B₄C (tetraboron carbide) [Cm] by r2SCAN → mean Bader basin volume (B) 5.7 Å³, mean Bader basin volume (C) 13.3 Å³
Nb₃Al₃N [Fd3̄m] by r2SCAN → mean Bader basin volume (Nb) 15.7 Å³, mean Bader basin volume (Al) 14.2 Å³, mean Bader basin volume (N) 10.4 Å³
ZrNiPd [C2/m] by r2SCAN → mean Bader basin volume (Zr) 13.1 Å³, mean Bader basin volume (Ni) 14.8 Å³, mean Bader basin volume (Pd) 19.3 Å³
SrAg₂ZrCl₈ [P1̄] by r2SCAN+rVV10 → mean Bader basin volume (Ag) 21.5 Å³, mean Bader basin volume (Sr) 19.4 Å³, mean Bader basin volume (Zr) 11.6 Å³, mean Bader basin volume (Cl) 29.8 Å³
NpHI₂ [Cm] by r2SCAN+rVV10 → mean Bader basin volume (Np) 20.9 Å³, mean Bader basin volume (H) 8.0 Å³, mean Bader basin volume (I) 41.8 Å³
HfNbCu2Sn4 [P4mm] by r2SCAN → mean Bader basin volume (Hf) 15.8 Å³, mean Bader basin volume (Nb) 17.4 Å³, mean Bader basin volume (Cu) 14.4 Å³, mean Bader basin volume (Sn) 22.9 Å³
Rb₃GdSi₂O₇ [P6₃/mmc] by r2SCAN → mean Bader basin volume (Rb) 24.7 Å³, mean Bader basin volume (Gd) 14.5 Å³, mean Bader basin volume (Si) 2.8 Å³, mean Bader basin volume (O) 16.6 Å³
Na5AuO3 [C2/m] by r2SCAN → mean Bader basin volume (Na) 9.0 Å³, mean Bader basin volume (Au) 29.7 Å³, mean Bader basin volume (O) 20.4 Å³
Ta₃Mn₈Ga [P3m1] by r2SCAN → mean Bader basin volume (Ta) 15.8 Å³, mean Bader basin volume (Mn) 12.8 Å³, mean Bader basin volume (Ga) 15.1 Å³
AgCdInSe₃ [Cm] by r2SCAN+rVV10 → mean Bader basin volume (Ag) 24.0 Å³, mean Bader basin volume (Cd) 22.1 Å³, mean Bader basin volume (In) 21.4 Å³, mean Bader basin volume (Se) 33.3 Å³
MnPd3Au12 [P4/mmm] by r2SCAN → mean Bader basin volume (Mn) 11.0 Å³, mean Bader basin volume (Pd) 15.4 Å³, mean Bader basin volume (Au) 17.7 Å³
Yb₅Ag₃ [I4/mcm] by r2SCAN → mean Bader basin volume (Yb) 22.3 Å³, mean Bader basin volume (Ag) 35.4 Å³
alluaudite-type Na₂MnFe₂(PO₄)₃ by r2SCAN+U → mean Bader basin volume (Na) 8.6 Å³, mean Bader basin volume (Mn) 10.4 Å³, mean Bader basin volume (Fe) 8.4 Å³, mean Bader basin volume (P) 2.7 Å³, mean Bader basin volume (O) 14.1 Å³
NaSr₂AcTe₄ [P2/m] by r2SCAN+rVV10 → mean Bader basin volume (Na) 10.6 Å³, mean Bader basin volume (Sr) 20.6 Å³, mean Bader basin volume (Ac) 27.4 Å³, mean Bader basin volume (Te) 53.6 Å³
Ba2Fe2Si2C [C2/m] by r2SCAN → mean Bader basin volume (Ba) 27.2 Å³, mean Bader basin volume (Fe) 15.2 Å³, mean Bader basin volume (Si) 25.8 Å³, mean Bader basin volume (C) 15.2 Å³
Hf2Fe3Ga4 [Fmmm] by r2SCAN → mean Bader basin volume (Hf) 14.6 Å³, mean Bader basin volume (Fe) 13.4 Å³, mean Bader basin volume (Ga) 16.2 Å³